Simulation summary

tetragonal MgNi$_2$Sb$_2$Ti in I-42d, tetragonal, T/K = 600 / r2SCAN meta-GGA / median mean free path of heat-carrying phonons 28 nm / median group velocity of heat-carrying phonons 3.0 km s⁻¹ / thermal-conductivity-weighted median phonon lifetime 7.7 ps
Y6As3PSe2 in C2/m, (100) surface, ending in Y2AsSe over Y2AsP / r2SCAN meta-GGA / workfunction 2.99 eV
monoclinic IrO$_6$RhYb$_2$ in C2/m, monoclinic / r2SCAN meta-GGA / computed VBM–CBM gap 0.00 eV
tetragonal AgCdCuSe$_4$Si in I-4, tetragonal, Cd on the Ag site / HSE06 hybrid DFT / E(+1/0) - E$_{VBM}$ 1.36 eV / donor ionization energy (+1/0) 0.01 eV
MgCd3Te4 in P-43m / r2SCAN meta-GGA / hole polaron binding energy (Fröhlich model) 20 meV / Fröhlich polaron binding energy E$_p$ (electron) 9 meV
monoclinic AgO$_8$RbTc$_2$ in C2/m, monoclinic / r2SCAN meta-GGA / n(Rb 4p) per atom summed over filled states 6.0 / Rb 4p-band center vs. VBM (occupied states) -8.99 eV / n(Ag 4d) per atom summed over filled states 9.8 / Ag 4d-band center vs. VBM (occupied states) -1.31 eV / n(Tc 4d) per atom summed over filled states 4.2 / Tc 4d-band center vs. VBM (occupied states) -5.45 eV
tetragonal Hf$_2$IrPd in I4/mmm, tetragonal / DFT (PBEsol) / lowest optical-branch frequency at the BZ center (negative for an imaginary mode) 67.97 1/cm
monoclinic AgAuSb$_4$ in P2/m, monoclinic / r²SCAN+rVV10 / DOS at the Fermi level (SOC included) 0.45 per eV per atom
tetragonal Al$_4$CuIr$_3$Y$_2$ in P-4m2, tetragonal / r2SCAN meta-GGA / abs. cross section per particle volume (small sphere in water, 400–700 nm) 18 μm²/μm³ / abs. cross section per particle volume (small sphere in water, 700–1350 nm) 5.4 μm²/μm³
L12 MnPt$_3$ (111) / RPBE / E$_{ads}$(C) from RPBE 2.74 eV
tetragonal CuHf$_3$Mn$_2$ in P4/mmm, tetragonal / r2SCAN meta-GGA / ρλ product along the least favorable axis 16.1 ×10⁻¹⁶ Ω m² / spin polarization of the current 22 %
orthorhombic AsCdPSi in I2$_1$2$_1$2$_1$, orthorhombic, substitutional Nb impurity at the Si site / r²SCAN with HSE06 band edges / E(+1/0) - E$_{VBM}$ 0.72 eV / donor ionization energy (+1/0) 1.13 eV / acceptor ionization energy (0/−1) 1.48 eV / E$_{CBM}$ - E(0/−1) 0.37 eV
trigonal CsIO$_6$Pd in P312, trigonal / SevenNet-l3i5 (machine-learned potential) / Hill-averaged shear modulus G$_H$ 16.32 GPa / E$_{Hill}$ 43.07 GPa / elastic tensor component C$_{11}$ 102.3 GPa / elastic tensor component C$_{12}$ 50.39 GPa / elastic tensor component C$_{13}$ 16.82 GPa / elastic tensor component C$_{33}$ 40.00 GPa
monoclinic Ni$_2$Si$_2$TiW (010) in P2$_1$/m, monoclinic, slab thickness = 3.6 Å / r2SCAN meta-GGA / avg. NN distance r$_{NN}$ 2.345 Å / film thickness (nucleus to nucleus) 2.369 Å / shortest interatomic distance 2.280 Å
Mg2SnGeN4 in Pmn21 / HSE06 hybrid DFT / computed smallest valence-to-conduction band separation at the same k-point 2.72 eV / computed band-gap energy (incl. SOC) 2.72 eV
orthorhombic Al$_3$La$_2$Pt$_5$ in Ibam, orthorhombic / r2SCAN meta-GGA / zz component of the La electric-field-gradient tensor in its principal axis system 4.51 ×10²¹ V/m² / asymmetry parameter η of the La EFG tensor 0.64 / size of the La NMR quadrupolar coupling C$_Q$ 22.5 MHz / max. NQR freq. (La) 4.61 MHz
monoclinic Ga$_3$P$_2$Sb in Cm, monoclinic, lattice parameters set to Ga$_3$As$_2$Sb values / DFT (PBEsol) / lowest optical-branch frequency at the BZ center (negative for an imaginary mode) 52.06 1/cm
MgCdTe2 in Pmn21, Al on Mg's site, in the growth that favours it most / r²SCAN+rVV10 with HSE06 band edges / defect formation energy at the valence band maximum (q = +1) -1.07 eV / defect formation energy at the valence band maximum (q = -1) 3.52 eV
tetragonal Pt$_2$ScZn in I4/mmm, tetragonal / r2SCAN meta-GGA / ε″ (interband, 3 eV) 14 / ε″ (interband, 5 eV) 8.7
VO2 in I4/m / r²SCAN+U / n(V 3d) per atom summed over filled states 2.9 / V 3d-band center vs. VBM (occupied states) -3.58 eV / n(O 2p) per atom summed over filled states 4.8 / O 2p-band center vs. VBM (occupied states) -3.94 eV
orthorhombic Cs$_2$NaP$_2$Sc in Ibam, orthorhombic / r²SCAN+rVV10 / rms atomic displacement of cesium per Cartesian direction at 0 K 0.049 Å / rms atomic displacement of sodium per Cartesian direction at 0 K 0.070 Å / rms atomic displacement of scandium per Cartesian direction at 0 K 0.047 Å / rms atomic displacement of phosphorus per Cartesian direction at 0 K 0.057 Å
rhombohedral HgO$_2$Pt in R-3m, rhombohedral / r2SCAN meta-GGA / E$_{form}$ -0.41 eV/atom
trigonal AuPt$_2$ in P-3m1, trigonal / r2SCAN meta-GGA / ρλ product along the least favorable axis 8.09 ×10⁻¹⁶ Ω m²
orthorhombic K$_4$Nb$_6$O$_{17}$ (tetrapotassium hexaniobate) in Pna2$_1$, orthorhombic / HSE06 hybrid DFT / computed smallest valence-to-conduction band separation at the same k-point 4.39 eV [expt.: band gap = 3.4 eV (layered structure)]
tialite (aluminum titanate), substitutional Ge impurity at the O site (next to 3 Al and 1 Ti), 1 of 30 replaced / HSE06 hybrid DFT / computed widest gap in the density of states around E$_F$ 2.683 eV / computed energy separation between the highest filled and lowest empty states 2.105 eV
NiSnF6 in R-3, at 600 K / r²SCAN+U / intragrain lattice thermal conductivity along a for a grain size of 100 nm 2.7 W/mK / b-axis κ$_{ph}$ within one 100 nm crystallite 2.7 W/mK / lattice thermal conductivity κ$_L$ of an individual 100 nm crystallite along the c axis 3.7 W/mK
barytocalcite barium calcium carbonate / r²SCAN+U ΔSCF, scaled to measurement / estimated energy of the first Ce³⁺ 4f–5d absorption band 3.53 eV
tetragonal CuGa$_4$Pt in P4/mmm, tetragonal / r2SCAN meta-GGA / atomic volume 16.7 Å^3/atom
tetragonal In$_3$TaZr$_4$ in I4/mmm, tetragonal / r2SCAN meta-GGA / reflectivity at 450 nm 52 % / reflectivity at 550 nm 57 % / reflectivity at 633 nm 58 % / reflectivity at 650 nm 58 %
rhombohedral NbS$_2$ (niobium disulfide) in R3m, rhombohedral / rev-vdW-DF2 / DOS within ~0.2 eV of E$_F$ 0.681 states/eV per atom
K2NaVF6 in R-3m / r²SCAN + spin-orbit coupling / spin-only saturation magnetization μ₀M_s 0.16 T
tetragonal AuBa$_6$Zn in I4/mmm, tetragonal / PET-MAD-S 1.6 (machine-learned potential) (remark: without LO-TO splitting) / highest Γ-point phonon frequency 103 1/cm